DFT results

formula	symmetry	theory	result
RhPd2PtGe2	Pmc21	DFT-r2SCAN	Pt–Ge nearest-neighbor distance 2.44 angstrom; Pd–Ge nearest-neighbor distance 2.47 angstrom; Rh–Ge nearest-neighbor distance 2.49 angstrom
BaRhPdAl5 intermetallic	#44	DFT-r2SCAN	Rh–Al nearest-neighbor distance 2.34 angstrom; Pd–Al nearest-neighbor distance 2.38 angstrom; Ba–Pd nearest-neighbor distance 3.48 angstrom
mercury manganese tin chloride HgMn2SnCl8	#10	r²SCAN+U+rVV10	Mn–Cl nearest-neighbor distance 2.54 angstrom; Hg–Cl nearest-neighbor distance 2.65 angstrom; Sn–Cl nearest-neighbor distance 2.79 angstrom
C7H4O3Pb	#14	r²SCAN+rVV10	H–C nearest-neighbor distance 1.08 angstrom; C–O nearest-neighbor distance 1.25 angstrom; nearest-neighbour C–C distance 1.38 angstrom; Pb–O nearest-neighbor distance 2.30 angstrom